- Ho1 Li1 S2 (No. 166): r2SCAN+rVV10 density 4.94 g/cc, formation energy with respect to competing phases -63 meV/atom